Task: estimate the DFT (PBEsol) result for CuTlAl in Fmmm.
Answer: cell volume V (24 atoms) 457.4 Å³ and volume per atom 19.06 Å³

Q: What does DFT (r2SCAN) give for Ag₁₀W₃O₁₄ in P2, No. 3?
A: The volume of the conventional unit cell is 413.4 Å³ and the number of formula units Z is 1.

Q: What does DFT (r2SCAN) give for Ba₂Mg₄P₂SbAs in I4mm, No. 107?
A: The volume of the unit cell (20 atoms) is 608.3 Å³ and the volume per atom is 30.41 Å³.

Task: estimate the DFT (PBE) result for TaMoC₂ in R3̄m, No. 166.
Answer: unit cell volume (hexagonal axes) 130.0 Å³ and number of atoms in the cell 12

Task: estimate the DFT (r2SCAN) result for Fe₇Ga₃ in R3̄m, No. 166.
Answer: volume of the unit cell (hexagonal axes, Z = 3) 369.6 Å³ and volume per atom 12.32 Å³

Task: estimate the PET-OMat-S (machine-learned potential) result for WMoRuCo₅ in C2, No. 5.
Answer: unit-cell volume (Z = 6) 577.0 Å³ and volume per atom 12.02 Å³

Q: What does MS-B86bl give for Ti3Ir2NiZnAl2 in Amm2?
A: The unit cell volume is 263.0 Å³ and the number of atoms in the cell is 18.

Task: estimate the WC result for CsCl-type TlY in Pm-3m.
Answer: volume of the unit cell 52.16 Å³ and number of atoms in the cell 2

Task: estimate the MACE-MPA-0 (machine-learned potential) result for SbGa₂AlP₄ in P4̄m2, No. 115.
Answer: volume of the conventional unit cell (8 atoms) 181.6 Å³

Task: estimate the DFT (PBEsol) result for Lu₂S₃ in C2/c, No. 15.
Answer: cell volume (Z = 4) 461.8 Å³ and volume per atom 23.09 Å³

Q: What does GFN1-xTB (tight binding) give for TaNb3S8 in P-6m2?
A: The cell volume V is 196.4 Å³ and the number of formula units Z is 1.

Task: estimate the MACE-MPA-0 (machine-learned potential) result for MnFe₂Co in Immm, No. 71.
Answer: volume of the unit cell (8 atoms) 92.94 Å³

Task: estimate the DFT (r2SCAN) result for Hf₄BeN₂ in Cmcm, No. 63.
Answer: conventional cell volume (Z = 4) 398.4 Å³ and volume per atom 14.23 Å³

Task: estimate the DFT (r2SCAN) result for TiMnGe in Pnma, No. 62.
Answer: conventional cell volume (12 atoms) 181.4 Å³

Q: What does DFT (r2SCAN) give for Li₂CaTl in Fm3̄m, No. 225?
A: The unit cell volume (16 atoms) is 348.6 Å³ and the volume per atom is 21.79 Å³.

Task: estimate the DFT (PBEsol) result for Sr2NbSnO6 in P4/mmm.
Answer: cell volume 134.0 Å³, number of formula units Z 1 and volume per atom 13.40 Å³

Q: What does TM give for KZrO₃ in C2/m, No. 12?
A: The unit cell volume (Z = 4) is 289.5 Å³.

Q: What does rigid-ion Morse (force field) give for Mg₃CaO₄ in Pmmm, No. 47?
A: The volume of the unit cell is 85.65 Å³ and the number of atoms in the cell is 8.

Task: estimate the DFT (PBEsol) result for Sr₂LaBiAlO₄ in P4/nmm, No. 129.
Answer: unit cell volume (18 atoms) 315.4 Å³

Q: What does DFT-LDA give for HfSeTe in P6̄m2, No. 187?
A: The unit cell volume is 153.5 Å³ and the number of atoms in the cell is 6.

Task: estimate the SevenNet-l3i5 (machine-learned potential) result for CrNbO₄ in I4̄m2, No. 119.
Answer: volume of the unit cell 151.2 Å³ and number of formula units Z 2

Q: What does r2SCAN+rVV10 give for CsPbPuCl₆ in P1, No. 1?
A: The unit cell volume is 278.0 Å³ and the number of formula units Z is 1.

Q: What does DFT-LDA give for ScInN₂ in R3̄m, No. 166?
A: The cell volume (hexagonal axes) is 139.1 Å³, the number of formula units Z is 3 and the volume per atom is 11.59 Å³.

Q: What does optB88-vdW give for Cu₃TaS₄ in P4̄3m, No. 215?
A: The unit cell volume (Z = 1) is 155.0 Å³.

Task: estimate the PET-OMAD-S (machine-learned potential) result for Ga₅AsSb₄ in R3m, No. 160.
Answer: unit-cell volume (hexagonal axes) 819.9 Å³ and number of formula units Z 3

Task: estimate the DFT-LDA result for ScMn₅ in F4̄3m, No. 216 (remark: not the ground state; doubtful).
Answer: conventional cell volume 279.0 Å³ and number of formula units Z 4

Task: estimate the r2SCAN+SOC result for ScCu4ZnAl2 in P4/mmm.
Answer: cell volume 110.6 Å³ and number of formula units Z 1

Task: estimate the optB86b-vdW result for InAsTe3 in P21/m.
Answer: volume of the conventional unit cell (Z = 2) 298.4 Å³ and volume per atom 29.84 Å³

Task: estimate the DFT (PBEsol) result for Ni₃PdPt₄Sn₄ in Cm, No. 8.
Answer: cell volume V 384.7 Å³ and number of atoms in the cell 24

Q: What does DFT (r2SCAN) give for Ca₃PI₃ in I4₁32, No. 214?
A: The cell volume V is 1897 Å³, the number of atoms in the cell is 56 and the volume per atom is 33.88 Å³.

Q: What does DFT (r2SCAN) give for delta-Pd₂Al₃?
A: The unit cell volume is 79.46 Å³, the number of formula units Z is 1 and the volume per atom is 15.89 Å³.

Q: What does CHGNet 0.3.0 (machine-learned potential) give for TaNO in C2/m, No. 12?
A: The unit cell volume is 329.7 Å³ and the number of atoms in the cell is 24.